Simulation summary

Crystal & Space group & Method & Result \\
\hline
K$_2$Cu$_3$MgF$_{12}$ & R$\bar{3}$m, no. 166 & r2SCAN & nearest-neighbour Cu–F distance 1.87 Å; nearest-neighbour Mg–F distance 1.97 Å; nearest-neighbour K–F distance 2.83 Å \\
MgMnIn$_4$Se$_8$ & R3m, no. 160 & r2SCAN+rVV10 & nearest-neighbour Mg–Se distance 2.56 Å; nearest-neighbour In–Se distance 2.61 Å; nearest-neighbour Mn–Se distance 2.66 Å \\
ZrTiZn4 & Pmmm & r2SCAN & Zn–Zn nearest-neighbor distance 2.39 Å; nearest-neighbour Ti–Zn distance 2.86 Å; nearest-neighbour Zr–Zn distance 2.92 Å \\
Pu$_3$TeCl$_7$ & P3m1, no. 156 & r2SCAN+rVV10 & nearest-neighbour Pu–Cl distance 2.72 Å; nearest-neighbour Pu–Te distance 3.04 Å \\
ThIn2HgI6 & R3 & r2SCAN+rVV10 & nearest-neighbour Th–I distance 3.06 Å; nearest-neighbour Hg–In distance 3.34 Å; nearest-neighbour In–I distance 3.34 Å \\
BiSb3 & R-3m & r2SCAN+rVV10 & Sb–Sb nearest-neighbor distance 2.91 Å; nearest-neighbour Bi–Sb distance 3.00 Å \\
ScZrAsP & P4/mmm & r2SCAN & nearest-neighbour Sc–As distance 2.68 Å; nearest-neighbour Zr–P distance 2.68 Å \\
Cs$_2$AcPuS$_4$ & P2/m, no. 10 & r2SCAN+rVV10 & nearest-neighbour Pu–S distance 2.85 Å; nearest-neighbour Ac–S distance 2.98 Å; nearest-neighbour Cs–S distance 3.47 Å \\